According to r2SCANh, low-pressure Mg3BN3 has a unit-cell volume of 172.2 Å³ and a number of atoms in the cell of 14.
According to SevenNet-l3i5 (machine-learned potential), ZrTiNi4Si12 in C2/m (remark: doubtful: it relaxed to a cell whose proportions differ from the given one's by over 8%) has a unit cell volume of 522.4 Å³ and a number of atoms in the cell of 36.
According to LDA, In4GaP4Sb in #160 has a unit cell volume (hexagonal axes) of 761.9 Å³, a number of formula units Z of 3 and a volume per atom of 25.40 Å³.
According to r2SCAN, ScMg3Pd4 in #123 has a unit-cell volume (8 atoms) of 130.2 Å³ and a volume per atom of 16.28 Å³.
At the PBEsol level, BaSnNb2O8 in C2/m shows a volume of the unit cell (Z = 2) of 413.2 Å³.
At the r2SCANh level, BaZn2Ga2N4 in #8 shows a cell volume (18 atoms) of 233.5 Å³ and a volume per atom of 12.97 Å³.
According to PET-OMat-S (machine-learned potential), Zr8Co3Ni in #89 has a conventional cell volume (12 atoms) of 221.8 Å³ and a volume per atom of 18.49 Å³.
According to PET-MAD-S 1.6 (machine-learned potential), Ga5InP6 in #156 has a conventional cell volume of 253.3 Å³, a number of atoms in the cell of 12 and a volume per atom of 21.11 Å³.
According to PBE, Cs2Tl in #225 has a cell volume V of 885.7 Å³ and a number of atoms in the cell of 12.
At the PBEsol level, Al3Ga2P5 in R3m shows a unit-cell volume (hexagonal axes) of 609.6 Å³ and a number of formula units Z of 3.
According to r2SCAN, TaScS2 in #187 has a conventional cell volume of 79.91 Å³, a number of atoms in the cell of 4 and a volume per atom of 19.98 Å³.
At the PBE+D3(BJ) level, W3VS8 in #44 shows a conventional cell volume (24 atoms) of 410.5 Å³ and a volume per atom of 17.10 Å³.